Calculated properties

formula & space group & case & experiment & theory & remark & result \\
\hline
AlAsO4 & Cmmm & - & - & PBEsol & - & lowest zone-center optical phonon frequency (negative if imaginary) 165.8 cm^-1; average ε∞ 4.105; average linear CTE at 300 K 5.661 10⁻⁶/K; overall Grueneisen parameter (T = 300 K) 1.213; Cp (300 K) 99.06 J/(mol K); S at 298.15 K 73.08 J/(mol K) \\
Sn2OF5 & C2/m & - & - & r²SCAN & - & entropy of lattice vibrations at 50 K 21.6 J/(mol K); entropy of lattice vibrations at 100 K 67.2 J/(mol K); entropy of lattice vibrations at 200 K 147.2 J/(mol K); entropy of lattice vibrations at 298 K 208.8 J/(mol K); entropy of lattice vibrations at 600 K 334.4 J/(mol K); entropy of lattice vibrations at 1000 K 432.8 J/(mol K) \\
nickel gallium selenide NiGa2Se4 & P-3m1 & - & - & r2SCAN+rVV10 & - & heat capacity at 50 K and constant volume 52.5 J/(mol K); heat capacity at 100 K and constant volume 112.0 J/(mol K); heat capacity at 200 K and constant volume 153.3 J/(mol K); heat capacity at 298 K and constant volume 164.5 J/(mol K); heat capacity at 600 K and constant volume 172.2 J/(mol K); heat capacity at 1000 K and constant volume 173.6 J/(mol K) \\
amorphous Si65Sr35 oxide & - & - & - & r2SCAN+rVV10 & a learned potential made the glass & S_vib(300 K) 2.16 k_B per atom; zero-point vibrational energy (ZPVE) 88.6 meV atom⁻¹ \\
Li3Pd2Sn intermetallic & Fddd & - & - & r²SCAN & - & E_hull 3 meV atom⁻¹; cohesive energy 3.23 eV/atom; density of states at the Fermi energy 0.25 per eV per atom; bare electronic specific heat coefficient γ 3.54 mJ/(mol K²); mass density 6.39 g/cm3; ΔEf with SOC -0.523 eV/atom \\
NiSn intermetallic & P6_3/mmc & keeping the PtSn lattice & - & PBEsol+DMFT & - & linear specific heat coefficient γ 4.884 mJ/(mol K²) \\
MgCd2STe2 & Cm & - & - & r²SCAN & - & lowest zone-center optical phonon frequency (negative if imaginary) 41.43 cm^-1; average linear CTE at 300 K 5.128 10⁻⁶/K; overall Grueneisen parameter (T = 300 K) 0.547; Cp (300 K) 142.32 J/(mol K); S at 298.15 K 244.80 J/(mol K) \\
Ba2Pd6InSi & R-3m & - & - & r²SCAN & - & E_hull 30 meV atom⁻¹; cohesive energy 4.24 eV/atom; density of states at the Fermi energy 0.77 per eV per atom; bare electronic specific heat coefficient γ 18.1 mJ/(mol K²); mass density 7.77 g/cm3 \\
CoTeO4 & P2_1/c & - & - & harmonic phonons (r2SCAN, with PBEsol+U's Born charges) & - & r2SCAN phonon entropy Sph(298 K) 105.0 J/(mol K); lattice specific heat at 298 K in the harmonic approximation (r2SCAN) 112.2 J/(mol K); ω_max(Γ) (r2SCAN, no LO-TO splitting) 701 cm^-1; softest unstable phonon frequency calculated with the r2SCAN functional (negative, or 0 if there is none) 0 cm^-1; r2SCAN wavenumber of the lowest Γ-point optical phonon (negative when imaginary) 116 cm^-1; mean phonon wavenumber at the r²SCAN level 374 cm^-1 \\
MgSO4 & I4_1/amd & - & MgSO4 (orthorhombic): standard entropy 91.6 J/(mol K) (298 K) & PET-OMAD-S (machine-learned potential) & - & S at 298.15 K 95.10 J/(mol K) \\
iridium platinum cobalt silicide IrPtCo6Si4 & Pm & - & - & PBEsol+DMFT & - & linear specific heat coefficient γ 49.91 mJ/(mol K²) \\
lanthanum cobalt silver silicide La2Co3AgSi4 & C222 & - & - & PBEsol+DMFT & - & linear specific heat coefficient γ 54.44 mJ/(mol K²) \\
nickel iridium silicide Ni2IrSi & Fmmm & - & - & r²SCAN & - & E_hull 19 meV atom⁻¹; cohesive energy 5.70 eV/atom; density of states at the Fermi energy 0.57 per eV per atom; bare electronic specific heat coefficient γ 5.36 mJ/(mol K²); mass density 12.02 g/cm3; ΔEf with SOC -0.417 eV/atom \\
yttrium selenide Y3Se4 & C2/m & - & - & r2SCAN+rVV10 & - & E_hull 58 meV atom⁻¹; cohesive energy 5.53 eV/atom; density of states at the Fermi energy 0.33 per eV per atom; bare electronic specific heat coefficient γ 5.53 mJ/(mol K²); mass density 5.01 g/cm3 \\
BaCuP & Cmcm & - & - & r2SCAN+rVV10 & - & E_hull 29 meV atom⁻¹; cohesive energy 4.17 eV/atom; density of states at the Fermi energy 0.008 per eV per atom; bare electronic specific heat coefficient γ 0.054 mJ/(mol K²); mass density 4.67 g/cm3 \\
Pd2MnSn & Fm-3m & - & - & r²SCAN & - & heat capacity at 50 K and constant volume 43.6 J/(mol K); heat capacity at 100 K and constant volume 76.4 J/(mol K); heat capacity at 200 K and constant volume 92.8 J/(mol K); heat capacity at 298 K and constant volume 96.4 J/(mol K); heat capacity at 600 K and constant volume 98.8 J/(mol K); heat capacity at 1000 K and constant volume 99.6 J/(mol K) \\